Computed values

[r2SCAN+rVV10] trigonal CNbTe₂V in #156: volume-specific absorption cross-section σ_abs/V of a small sphere in H₂O (400–700 nm) = 10 μm²/μm³, volume-specific absorption cross-section σ_abs/V of a small sphere in H₂O (700–1350 nm) = 4.7 μm²/μm³
[DFT-r2SCAN] rhombohedral Co₄Ga in #166: maximum on-site magnetic moment = 2.00 μ_B, μ_0M = 1.45 T, modulus of the electron spin polarization P(E_F) = 58 %, min(E_non-FM) − E_FM = 97 meV per magnetic atom
[DFT-r2SCAN] monoclinic Ac₂MgO₆Zr in #14: Zr–O nearest-neighbor distance = 2.09 Å, Mg–O nearest-neighbor distance = 2.10 Å, Ac–O nearest-neighbor distance = 2.51 Å
[DFT-r2SCAN] orthorhombic AsSeTi in #71: average Bader charge of Ti = 1.56 e, average Bader charge of As = -0.70 e, average Bader charge of Se = -0.86 e
[DFT-r2SCAN] monoclinic O₅Pt₂W in #6: cell volume per atom = 13.6 Å³ per atom
[DFT-HSE06] tetragonal Fe₂LaPSi in #107: calculated E_gap = 0.00 eV
[DFT-r2SCAN] monoclinic Ir₃O₅ in #15: calculated E_gap = 0.00 eV
[PET-OMat-S (machine-learned potential)] rhombohedral As₄In₇Sb₃ in #146: elastic modulus C44 = 18.95 GPa, isotropic Poisson ratio (VRH) = 0.282, calculated Vickers hardness (empirical relation) = 3.281 GPa
[DFT-r2SCAN] tetragonal CuFeGe in #129: ħω_p = 5.89 eV, √⟨v_F²⟩ = 6.06 ×10⁵ m/s, product of electrical resistivity ρ and carrier mean free path λ = 9.59 ×10⁻¹⁶ Ω m², smallest principal plasma frequency = 5.45 eV, ω_p,max = 6.10 eV, ρ × λ (best axis) = 8.68 ×10⁻¹⁶ Ω m²
[DFT-r2SCAN] tetragonal InLa₂Pt₃Zn₄ in #115: cell volume per atom = 19.9 Å³ per atom
[DFT-r2SCAN] orthorhombic Hf₃P₃Pd₄ in #62: real part of the dielectric function at 633 nm = 11, absorptive part ε_2 of the complex permittivity for 633 nm light = 22
[r2SCAN with HSE06 band edges] B-ditantalum pentoxide in #15, hafnium on the tantalum site: structural relaxation energy after a defect of charge 0 captures an electron = 1.20 eV, mean energy of the phonons coupled to electron capture by a center of charge 0 = 52 meV, lower-bound Huang-Rhys factor for capture of an electron by the defect with charge 0 = 23.0, classical ΔE_b for nonradiative electron capture at charge 0 = 1.41 eV, peak emission energy E_em for electron capture at charge 0 (if radiative) = 2.61 eV
[DFT-r2SCAN] tetragonal Al₁₆Co₃Sc₄ in #123: incompressibility = 106 GPa
[r2SCAN+rVV10] orthorhombic ZnSb (100) on top of monoclinic Bi₂O₃ (101̄): work of separation per unit area = 0.44 J m-2, shortest distance across the interface = 1.95 Å, interface dipole (ID) = 1.08 eV
[DFT-HSE06] monoclinic HfSe₆Sn₂ in #12 (remark: doubtful: it includes the strain energy of another functional's geometry): E_form = -0.73 eV atom⁻¹
[DFT-r2SCAN] tetragonal B₂NiV₂ in #127: DOS(E_F) = 0.71 per eV per atom
[DFT-r2SCAN] tetragonal ordered Ba₀.₅Sr₀.₅Zn in #123: abs(C_Q) for Sr = 11.9 MHz, position of the highest-frequency peak in the strontium NQR spectrum = 1.98 MHz, V_zz at the Zn nucleus = -1.59 ×10²¹ V/m², EFG asymmetry parameter η at the Zn site = 1, abs(C_Q) for Zn = 4.68 MHz, position of the highest-frequency peak in the zinc NQR spectrum = 1.24 MHz
[DFT-r2SCAN] trigonal LaO₆Rh₂ in #162: hole effective mass in the ab plane = 1.3 m₀, m_h* (∥ c) = 44 m₀
[DFT-HSE06] Sr2NiSeO6 in I4/m (remark: not the ground state): magnetization M = 0.20 μB per atom
[DFT-r2SCAN] calcite-type SrCO3 in R-3c: E_form = -2.41 eV atom⁻¹ [experiment: SrCO3 (strontianite, Pnma): formation enthalpy -1218.7 kJ/mol (298.15 K)]
[r2SCAN+rVV10] Hg3ZrSe2Br6 in P21/c: stiffness coefficient c11 = 35.9 GPa, stiffness coefficient c12 = 18.7 GPa, stiffness coefficient c13 = 15.4 GPa, stiffness coefficient c22 = 35.9 GPa, stiffness coefficient c23 = 18.9 GPa, stiffness coefficient c33 = 48.0 GPa
[DFT-r2SCAN] Li4Sr3P4 in Immm: cell volume per atom = 20.0 Å³ per atom
[r2SCAN+U shifted to the HSE06 gap] FeP3O9 in P-1: principal refractive index at 589 nm (30° from a) = 1.67, principal index of refraction at λ = 589 nm with vibration direction 34° from c = 1.71, refractive index n at 48° from [010] (λ = 589 nm) = 1.80
[DFT-r2SCAN] orthorhombic CoScV in #74: spectral width of the indefinite-permittivity range = 0.00 eV, mean imaginary dielectric constant ε₂ due to interband transitions at wavelengths of 800 to 2500 nm = 45
[r2SCAN+SOC] GaCr2V2S8 in Imm2: spin-only magnetisation = 0.44 T
[r2SCAN+rVV10] Cmcm TiSi2(010) on C2/c Nb2O5(111) (remark: this method failed a lab check: work of separation): work of separation per unit area = 1.95 J m-2
[r2SCAN+U] triclinic CeO₆TiV₂ in #1: effective electron mass at 17° to the a direction = 14 m₀, electron mass 13° off the [011̄] direction = 20 m₀
[DFT-r2SCAN] monoclinic BaBeFO₄P in #9: Ba phonon band center = 89 cm-1, Be phonon band center = 697 cm-1, P phonon band center = 652 cm-1, O phonon band center = 526 cm-1, F phonon band center = 284 cm-1
[DFT-r2SCAN] A-lanthanum sesquioxide, yttrium on the lanthanum site complexed with the hydrogen interstitial: binding energy of the complex for Y_La× + Hᵢ• ⇌ (Y_La-Hᵢ)• (energy cost of separating the pair) = 0.24 eV, binding energy of the complex for Y_La× + Hᵢ′ ⇌ (Y_La-Hᵢ)′ (energy cost of separating the pair) = 0.10 eV
[DFT-r2SCAN] cubic Mo₃NNiPt in #198: V_zz at the Mo nucleus = -6.16 ×10²¹ V/m², EFG asymmetry parameter η at the Mo site = 0.99, abs(C_Q) for Mo = 3.27 MHz, position of the highest-frequency peak in the molybdenum NQR spectrum = 0.867 MHz, V_zz at the Ni nucleus = 1.04 ×10²¹ V/m², EFG asymmetry parameter η at the Ni site = 0.00
[DFT-r2SCAN] orthorhombic BiF₁₁Pb₂ in #72: number of electrons in occupied 6p states per Bi atom = 0.9, occupied Bi 6p band centre relative to the VBM = -4.06 eV, number of electrons in occupied 2p states per F atom = 5.6, occupied F 2p band centre relative to the VBM = -2.41 eV
[r2SCAN+rVV10] cubic LaPt₂ (111) on top of fcc Cu (111), fit 3: work of separation per unit area = 2.77 J m-2, shortest distance across the interface = 2.45 Å, Φ(LaPt₂) − Φ(Cu) = -1.01 eV